Simulation summary

Q: What does r2SCAN give for FeRh2Pt (Pmm2)?
A: The electric field gradient Vzz at Fe is 0.68 ×10²¹ V/m².

Q: What does r2SCAN give for ZrTa4Nb5 (P4/mmm)?
A: The electric field gradient Vzz at Zr is -4.46 ×10²¹ V/m², the η of the EFG at Zr is 0.00, the Zr NQCC (absolute value) is 19.0 MHz and the max. NQR freq. (Zr) is 5.70 MHz.